GdSnAl3 (I4mm) | r²SCAN | formation enthalpy: -0.19 eV/atom
C4Cl3CoO4Pb (No. 146) | rVV10 | formation enthalpy: -0.82 eV/atom